HfO2-SiO2-SrO glass (molar ratio 57:35:8) / r²SCAN+rVV10 (remark: a learned potential made the glass) / harmonic heat capacity (500 K): 0.417 J/(g K) / harmonic heat capacity (600 K): 0.436 J/(g K)
amorphous Nb35La34Zr31 oxide / r²SCAN+rVV10 (remark: a learned potential made the glass) / harmonic heat capacity (500 K): 0.482 J/(g K) / harmonic heat capacity (600 K): 0.497 J/(g K)
As43Te30Ge27 glass / r²SCAN+rVV10 (remark: a learned potential made the glass) / harmonic heat capacity (500 K): 0.272 J/(g K) / harmonic heat capacity (600 K): 0.274 J/(g K)
Ta2O5-Al2O3-HfO2 glass (molar ratio 60.2:25:14.8) / r²SCAN+rVV10 (remark: a learned potential made the glass) / harmonic heat capacity (500 K): 0.396 J/(g K) / harmonic heat capacity (600 K): 0.412 J/(g K)
Zr0.82La0.18O0.92N0.66 glass / r²SCAN+rVV10 (remark: a learned potential made the glass) / harmonic heat capacity (100 K): 0.167 J/(g K) / harmonic heat capacity (150 K): 0.254 J/(g K) / harmonic heat capacity (200 K): 0.320 J/(g K) / harmonic heat capacity (250 K): 0.368 J/(g K) / harmonic heat capacity (300 K): 0.402 J/(g K) / harmonic heat capacity (400 K): 0.445 J/(g K)
amorphous Sn70In20Zn10 oxide / r²SCAN+rVV10 (remark: a learned potential made the glass) / harmonic heat capacity (100 K): 0.162 J/(g K) / harmonic heat capacity (150 K): 0.239 J/(g K) / harmonic heat capacity (200 K): 0.299 J/(g K) / harmonic heat capacity (250 K): 0.344 J/(g K) / harmonic heat capacity (300 K): 0.377 J/(g K) / harmonic heat capacity (400 K): 0.419 J/(g K)
amorphous Nb60Ti19Hf13Zr8 oxide / r²SCAN+rVV10 (remark: a learned potential made the glass) / harmonic heat capacity (100 K): 0.183 J/(g K) / harmonic heat capacity (150 K): 0.282 J/(g K) / harmonic heat capacity (200 K): 0.359 J/(g K) / harmonic heat capacity (250 K): 0.416 J/(g K) / harmonic heat capacity (300 K): 0.459 J/(g K) / harmonic heat capacity (400 K): 0.515 J/(g K)
W78Ti22 glass / DFT-r2SCAN (remark: a learned potential made the glass; some cells are partly ordered) / harmonic heat capacity (500 K): 0.159 J/(g K) / harmonic heat capacity (600 K): 0.160 J/(g K)
In2O3-SnO2 glass (42.5 mol% SnO2, balance In2O3) / r²SCAN+rVV10 (remark: a learned potential made the glass) / harmonic heat capacity (500 K): 0.420 J/(g K) / harmonic heat capacity (600 K): 0.432 J/(g K)
B43Si57 glass (ρ = 2.171 g/cm³) / r²SCAN+rVV10 (remark: a learned potential made the glass) / harmonic heat capacity (500 K): 1.04 J/(g K) / harmonic heat capacity (600 K): 1.09 J/(g K)
HfO2-doped TiO2 glass (22 mol% HfO2) / r²SCAN+rVV10 (remark: a learned potential made the glass) / harmonic heat capacity (100 K): 0.182 J/(g K) / harmonic heat capacity (150 K): 0.295 J/(g K) / harmonic heat capacity (200 K): 0.385 J/(g K) / harmonic heat capacity (250 K): 0.453 J/(g K) / harmonic heat capacity (300 K): 0.504 J/(g K) / harmonic heat capacity (400 K): 0.569 J/(g K)
Fe63Ni23Hf14 glass / DFT-r2SCAN (remark: a learned potential made the glass) / harmonic heat capacity (500 K): 0.329 J/(g K) / harmonic heat capacity (600 K): 0.332 J/(g K)
amorphous Fe50B26Co24 / DFT-r2SCAN (remark: a learned potential made the glass) / harmonic heat capacity (100 K): 0.228 J/(g K) / harmonic heat capacity (150 K): 0.330 J/(g K) / harmonic heat capacity (200 K): 0.394 J/(g K) / harmonic heat capacity (250 K): 0.437 J/(g K) / harmonic heat capacity (300 K): 0.465 J/(g K) / harmonic heat capacity (400 K): 0.500 J/(g K)
Hf0.39Zr0.36La0.25O1.71N0.11 glass / r²SCAN+rVV10 (remark: a learned potential made the glass) / harmonic heat capacity (500 K): 0.384 J/(g K) / harmonic heat capacity (600 K): 0.395 J/(g K)
C0.81H0.19 glass (ρ = 2.819 g/cm³) / r²SCAN+rVV10 (remark: a learned potential made the glass; the glass is under strong stress) / harmonic heat capacity (100 K): 0.0700 J/(g K) / harmonic heat capacity (150 K): 0.188 J/(g K) / harmonic heat capacity (200 K): 0.343 J/(g K) / harmonic heat capacity (250 K): 0.517 J/(g K) / harmonic heat capacity (300 K): 0.697 J/(g K) / harmonic heat capacity (400 K): 1.04 J/(g K)
In2O3-SiO2 glass (molar ratio 78.6:21.4) / r²SCAN+rVV10 (remark: a learned potential made the glass) / harmonic heat capacity (500 K): 0.442 J/(g K) / harmonic heat capacity (600 K): 0.456 J/(g K)
SiO2-B2O3-ZnO glass (molar ratio 89.1:3.6:7.3) / r²SCAN+rVV10 (remark: a learned potential made the glass; the cells have voids) / harmonic heat capacity (100 K): 0.264 J/(g K) / harmonic heat capacity (150 K): 0.406 J/(g K) / harmonic heat capacity (200 K): 0.526 J/(g K) / harmonic heat capacity (250 K): 0.628 J/(g K) / harmonic heat capacity (300 K): 0.715 J/(g K) / harmonic heat capacity (400 K): 0.848 J/(g K)
Ta2O5-TiO2 glass (molar ratio 57.5:42.5) / r²SCAN+rVV10 (remark: a learned potential made the glass) / harmonic heat capacity (500 K): 0.402 J/(g K) / harmonic heat capacity (600 K): 0.417 J/(g K)
HfO2-BaO glass (molar ratio 70:30) / r²SCAN+rVV10 (remark: a learned potential made the glass) / harmonic heat capacity (100 K): 0.133 J/(g K) / harmonic heat capacity (150 K): 0.186 J/(g K) / harmonic heat capacity (200 K): 0.226 J/(g K) / harmonic heat capacity (250 K): 0.255 J/(g K) / harmonic heat capacity (300 K): 0.276 J/(g K) / harmonic heat capacity (400 K): 0.302 J/(g K)
S58Ge26Te16 glass / r²SCAN+rVV10 (remark: a learned potential made the glass) / harmonic heat capacity (500 K): 0.413 J/(g K) / harmonic heat capacity (600 K): 0.418 J/(g K)
amorphous Ge22Sn12Te66 / r²SCAN+rVV10 (remark: a learned potential made the glass) / harmonic heat capacity (100 K): 0.179 J/(g K) / harmonic heat capacity (150 K): 0.198 J/(g K) / harmonic heat capacity (200 K): 0.206 J/(g K) / harmonic heat capacity (250 K): 0.210 J/(g K) / harmonic heat capacity (300 K): 0.212 J/(g K) / harmonic heat capacity (400 K): 0.215 J/(g K)
Te45Sb25S25As5 glass / r²SCAN+rVV10 (remark: a learned potential made the glass) / harmonic heat capacity (100 K): 0.189 J/(g K) / harmonic heat capacity (150 K): 0.216 J/(g K) / harmonic heat capacity (200 K): 0.229 J/(g K) / harmonic heat capacity (250 K): 0.236 J/(g K) / harmonic heat capacity (300 K): 0.240 J/(g K) / harmonic heat capacity (400 K): 0.244 J/(g K)
HfO2-La2O3-Al2O3-Ta2O5 glass (molar ratio 54:22.6:18.2:5.1) / r²SCAN+rVV10 (remark: a learned potential made the glass) / harmonic heat capacity (100 K): 0.144 J/(g K) / harmonic heat capacity (150 K): 0.210 J/(g K) / harmonic heat capacity (200 K): 0.263 J/(g K) / harmonic heat capacity (250 K): 0.302 J/(g K) / harmonic heat capacity (300 K): 0.332 J/(g K) / harmonic heat capacity (400 K): 0.369 J/(g K)
ZnO-In2O3-Ga2O3 glass (15.5 mol% In2O3 and 13.5 mol% Ga2O3, balance ZnO) / r²SCAN+rVV10 (remark: a learned potential made the glass) / harmonic heat capacity (500 K): 0.516 J/(g K) / harmonic heat capacity (600 K): 0.531 J/(g K)
Al2O3-La2O3 glass (25 mol% La2O3, balance Al2O3) / r²SCAN+rVV10 (remark: a learned potential made the glass) / harmonic heat capacity (100 K): 0.198 J/(g K) / harmonic heat capacity (150 K): 0.312 J/(g K) / harmonic heat capacity (200 K): 0.408 J/(g K) / harmonic heat capacity (250 K): 0.485 J/(g K) / harmonic heat capacity (300 K): 0.545 J/(g K) / harmonic heat capacity (400 K): 0.627 J/(g K)
Fe67B28Hf5 glass / DFT-r2SCAN (remark: a learned potential made the glass) / harmonic heat capacity (500 K): 0.470 J/(g K) / harmonic heat capacity (600 K): 0.480 J/(g K)
SiO2-Al2O3 glass (molar ratio 75:25) / r²SCAN+rVV10 (remark: a learned potential made the glass) / harmonic heat capacity (100 K): 0.260 J/(g K) / harmonic heat capacity (150 K): 0.418 J/(g K) / harmonic heat capacity (200 K): 0.552 J/(g K) / harmonic heat capacity (250 K): 0.663 J/(g K) / harmonic heat capacity (300 K): 0.756 J/(g K) / harmonic heat capacity (400 K): 0.894 J/(g K)
SiO2-Al2O3-B2O3 glass (molar ratio 68.4:23:8.6) / r²SCAN+rVV10 (remark: a learned potential made the glass) / harmonic heat capacity (100 K): 0.266 J/(g K) / harmonic heat capacity (150 K): 0.425 J/(g K) / harmonic heat capacity (200 K): 0.560 J/(g K) / harmonic heat capacity (250 K): 0.674 J/(g K) / harmonic heat capacity (300 K): 0.769 J/(g K) / harmonic heat capacity (400 K): 0.912 J/(g K)
Ta2O5-ZrO2-Al2O3-SiO2 glass (molar ratio 57.7:29.3:4.9:8.1) / r²SCAN+rVV10 (remark: a learned potential made the glass) / harmonic heat capacity (500 K): 0.391 J/(g K) / harmonic heat capacity (600 K): 0.406 J/(g K)
B0.56La0.37Si0.07O0.93N0.4 glass / r²SCAN+rVV10 (remark: a learned potential made the glass) / harmonic heat capacity (500 K): 0.574 J/(g K) / harmonic heat capacity (600 K): 0.609 J/(g K)
HfO2-ZrO2-Y2O3 glass (molar ratio 66.3:28.4:5.3) / r²SCAN+rVV10 (remark: a learned potential made the glass) / harmonic heat capacity (100 K): 0.132 J/(g K) / harmonic heat capacity (150 K): 0.198 J/(g K) / harmonic heat capacity (200 K): 0.250 J/(g K) / harmonic heat capacity (250 K): 0.289 J/(g K) / harmonic heat capacity (300 K): 0.317 J/(g K) / harmonic heat capacity (400 K): 0.352 J/(g K)
Al0.73Ba0.22B0.05O0.6N0.53 glass / r²SCAN+rVV10 (remark: a learned potential made the glass) / harmonic heat capacity (500 K): 0.665 J/(g K) / harmonic heat capacity (600 K): 0.697 J/(g K)